Computed values

carbon dioxide [P4$_2$/mnm], relaxed from P41212 | HISS (remark: doubtful: it includes the strain energy of another functional's geometry) | energy relative to the R-3c structure: -2.28 meV/atom